Calculated properties

With r2SCAN shifted to the HSE06 gap, we obtain for Na2TeO4 (Pbcn) a refractive index n (λ → ∞) of 1.73, an electronic dielectric constant of 2.99, a refractive index at 589 nm of 1.76, a birefringence Δn at long wavelengths of 0.082, a 589 nm birefringence of 0.092 and an Abbe no. of 35.

With r2SCAN shifted to the HSE06 gap, we obtain for K₂InNpO₆ (Fm-3m, cubic) a refractive index n (λ → ∞) of 2.08, an electronic dielectric constant of 4.32, a refractive index at 589 nm of 2.16, an Abbe no. of 16, a direct absorption onset at α = 1 μm⁻¹ of 3.79 eV and a calculated absorption onset relative to the band gap of 0.92 eV.

Calculations on KRhHCl₆ (P1, triclinic) with r2SCAN+rVV10 shifted to the HSE06 gap yield a refractive index n (λ → ∞) of 2.37, an electronic dielectric constant of 5.64, a birefringence Δn at long wavelengths of 0.813, a 589 nm birefringence of 1.399 and a direct absorption onset at α = 1 μm⁻¹ of 1.37 eV.

With r2SCAN shifted to the HSE06 gap, we obtain for KZn₄As₃ (R-3m, rhombohedral) a refractive index n (λ → ∞) of 3.32, an electronic dielectric constant of 11.0, a refractive index at 589 nm of 4.08, a birefringence Δn at long wavelengths of 0.300, a 589 nm birefringence of 0.380 and a direct absorption onset at α = 1 μm⁻¹ of 1.52 eV.

Calculations on CsRbGeOSeS (C2/m) with r2SCAN+rVV10 shifted to the HSE06 gap yield a refractive index n (λ → ∞) of 1.86, an electronic dielectric constant of 3.47, a refractive index at 589 nm of 1.92, a birefringence Δn at long wavelengths of 0.227, a 589 nm birefringence of 0.265 and an Abbe no. of 22.

With r2SCAN+rVV10 shifted to the HSE06 gap, we obtain for Pu(SO₄)(TeO₃) (P2₁/c, monoclinic) a refractive index n (λ → ∞) of 1.98, an electronic dielectric constant of 3.93, a refractive index at 589 nm of 2.04, a birefringence Δn at long wavelengths of 0.143, a 589 nm birefringence of 0.169 and an Abbe no. of 22.

Calculations on Cs₅PuO₆ (C2/m, monoclinic) with r2SCAN shifted to the HSE06 gap yield a refractive index n (λ → ∞) of 1.92, an electronic dielectric constant of 3.67, a refractive index at 589 nm of 1.98, a birefringence Δn at long wavelengths of 0.027, a 589 nm birefringence of 0.031 and an Abbe no. of 16.

With r2SCAN+rVV10 shifted to the HSE06 gap, we obtain for C₂₂H₃₂N₆O₆ (P-1, triclinic) a refractive index n (λ → ∞) of 1.70, an electronic dielectric constant of 2.88, a refractive index at 589 nm of 1.73, a birefringence Δn at long wavelengths of 0.284, a 589 nm birefringence of 0.317 and an Abbe no. of 30.

With r2SCAN shifted to the HSE06 gap, we obtain for orthorhombic LaInO3 (Pnma) a refractive index n (λ → ∞) of 2.04, an electronic dielectric constant of 4.18, a refractive index at 589 nm of 2.09, a birefringence Δn at long wavelengths of 0.031, a 589 nm birefringence of 0.032 and an Abbe no. of 34.

With r2SCAN+rVV10 shifted to the HSE06 gap, we obtain for C₂₁H₁₅N₃O (P-1, triclinic) a refractive index n (λ → ∞) of 1.94, an electronic dielectric constant of 3.77, a refractive index at 589 nm of 2.06, a birefringence Δn at long wavelengths of 0.591, a 589 nm birefringence of 0.773 and an Abbe no. of 8.5.

With r2SCAN+rVV10 shifted to the HSE06 gap, we obtain for 1T-TiS2 (P-3m1) a refractive index n (λ → ∞) of 3.74, an electronic dielectric constant of 14.0, a refractive index at 589 nm of 4.40, a birefringence Δn at long wavelengths of 0.906, a 589 nm birefringence of 1.128 and a direct absorption onset at α = 1 μm⁻¹ of 1.16 eV. As measured, it has a refractive index of 3.79 (at 589 nm, only one index listed) and an electronic permittivity of 13.7 (in the basal plane, infrared reflectivity).

Calculations on CrV₂O₆ (P-1, triclinic) with r2SCAN+U shifted to the HSE06 gap yield a refractive index n (λ → ∞) of 2.21, an electronic dielectric constant of 4.89, a refractive index at 589 nm of 2.33, a birefringence Δn at long wavelengths of 0.138, a 589 nm birefringence of 0.152 and an Abbe no. of 10.

With r2SCAN shifted to the HSE06 gap, we obtain for Cs4SrHg3F12 (Im-3m) a refractive index n (λ → ∞) of 1.61, an electronic dielectric constant of 2.60, a refractive index at 589 nm of 1.63, an Abbe no. of 40, a direct absorption onset at α = 1 μm⁻¹ of 4.84 eV and a calculated absorption onset relative to the band gap of 1.43 eV.

With r2SCAN+rVV10 shifted to the HSE06 gap, we obtain for (HCl)(Cl₂) (P-1, triclinic) a refractive index n (λ → ∞) of 1.77, an electronic dielectric constant of 3.13, a refractive index at 589 nm of 1.81, a birefringence Δn at long wavelengths of 0.580, a 589 nm birefringence of 0.655 and a direct absorption onset at α = 1 μm⁻¹ of 4.27 eV.

With r2SCAN shifted to the HSE06 gap, we obtain for NaMnSeS (Pmmn, orthorhombic) a refractive index n (λ → ∞) of 2.80, an electronic dielectric constant of 7.84, a refractive index at 589 nm of 3.63, a birefringence Δn at long wavelengths of 0.718, a 589 nm birefringence of 1.908 and a direct absorption onset at α = 1 μm⁻¹ of 1.50 eV.

With r2SCAN shifted to the HSE06 gap, we obtain for Na₂Ca₃NpS₆ (C2/m, monoclinic) a refractive index n (λ → ∞) of 2.15, an electronic dielectric constant of 4.63, a refractive index at 589 nm of 2.24, a birefringence Δn at long wavelengths of 0.055, a 589 nm birefringence of 0.072 and an Abbe no. of 15.